Calculated properties

B1 BaO by r²SCAN+D4 -> volume 21.1 Å³/atom